Task: estimate the r²SCAN+rVV10 result for monoclinic CrGeS3 in P2_1/m (at 600 K).
Answer: median mean free path (MFP) of heat-conducting phonons 17 nm, median group velocity of heat-carrying phonons 2.9 km s⁻¹ and median phonon scattering time for heat-carrying modes 4.6 ps

Q: What does DFT-r2SCAN give for tetragonal MoB in I4_1/amd (at 600 K)?
A: The median mean free path (MFP) of heat-conducting phonons is 39 nm, the median group velocity of heat-carrying phonons is 3.8 km s⁻¹ and the median phonon scattering time for heat-carrying modes is 11 ps.